DFT results

At the r²SCAN+U level, monoclinic CoGeO₃ (calculated at 300 K) shows a frequency below which heat is carried (50%) of 65 cm-1 and a frequency below which heat is carried (90%) of 179 cm-1. According to r²SCAN, scheelite LiYF₄ (calculated at 600 K) has a frequency below which heat is carried (50%) of 59 cm-1 and a frequency below which heat is carried (90%) of 200 cm-1.